DFT results

Compound; Symmetry; Theory; Remark; Result
trigonal potassium hexafluorogermanate; -; PBE; -; net magnetic moment 0.00 μB per formula unit
MoSeS; P-3m1; r2SCAN+D4; -; magnetic moment 0.00 μB per formula unit
Mn5W4; #164; PBEsol; another spin order may be lower; magnetic moment 1.53 μB per formula unit
Sr2MnZnO2S2; #8; r2SCAN+rVV10; -; total magnetic moment 0.00 μB/formula unit
Na3V2NiO6; #2; PBE+U; -; total magnetic moment per formula unit 0.00 μB
Y2CoNi4Si3; P-4m2; mBEEF; "doubtful; another spin order may be lower"; total magnetic moment per formula unit 2.17 μB
TaNi7; #225; PBEsol+SOC; "doubtful; another spin order may be lower"; net magnetic moment 0.58 μB/formula unit
CrNi5Cu2; I4/mmm; HSE06; doubtful: it relaxed to a cell whose proportions differ from the given one's by over 8%; magnetic moment per formula unit 6.92 μB